Simulation summary

* NbMo (Cmm2): PET-OMAD-S (machine-learned potential) volume of the conventional unit cell 196.1 Å³, number of atoms in the cell 12, volume per atom 16.34 Å³
* Fe4PdPt3 (I4/mmm): PBEsol volume of the conventional unit cell (16 atoms) 213.8 Å³